Calculations on a neutral Br vacancy defect (Vac(Br)) (4-fold site) in potassium tribromide in R-3m (32-atom host supercell, Br-rich regime) with r²SCAN+D4 (remark: doubtful: it includes the strain energy of another functional's geometry) yield a formation energy E_f of 1.4 eV.

Calculations on Sr2OsO6 in P-3 with GGA-PBEsol (remark: doubtful) yield a static dielectric constant κ of 28.

With r2SCAN meta-GGA, we obtain for Mg2Co2H in P4/mmm an elastic shear modulus of 63 GPa and an elastic modulus (E) of 152 GPa.

With r²SCAN+rVV10 shifted to the HSE06 gap, we obtain for NaAlBr4 in Pnma a refractive index at 589 nm for light polarized along a of 1.76, a RI at 589 nm (along b) of 1.75 and a refractive index n in the crystallographic c direction at λ = 589 nm of 1.75.

With HSE06 hybrid DFT, we obtain for C12H10Cl2N4Zn in C2/c a computed direct gap E_g^dir of 4.46 eV and a computed band-gap energy (incl. SOC) of 4.39 eV.

With r2SCAN meta-GGA, we obtain for Y3Mg3RhAl2 in P-62m a density of states at the Fermi energy of 0.84 per eV per atom.

With r2SCAN meta-GGA, we obtain for crystalline Ti3NbC4 on amorphous ZrO2 (remark: a learned potential made the glass) a metal work function after separation from the dielectric of 3.856 eV and an unrelaxed W_sep of 1.586 J/m^2.

With r2SCAN meta-GGA, we obtain for La5Ir2Au in I4/mcm a total m_s (with SOC) of 0.56 μB per formula unit.

With r2SCAN meta-GGA, we obtain for Ca2(Se2O5)(SeO3) in P-1 an rms vibrational amplitude of calcium along a single axis at T = 298 K of 0.097 Å, an rms vibrational amplitude of selenium along a single axis at T = 298 K of 0.103 Å and an rms vibrational amplitude of oxygen along a single axis at T = 298 K of 0.121 Å.

Calculations on CuHf6O13 in P-1 with r2SCAN meta-GGA yield a magnetic moment per atom of 0.0 μB per atom.

With r²SCAN+rVV10, we obtain for P63/mmc Co(0001) on P63/mmc BN(0001) (remark: this method failed a lab check: work of separation) a work per unit area to separate the interface into two free surfaces of 1.13 J/m^2.

Calculations on NbWSe4 in Pm with GFN1-xTB (tight binding) (remark: without LO-TO splitting) yield an ω_max(Γ) of 292 1/cm.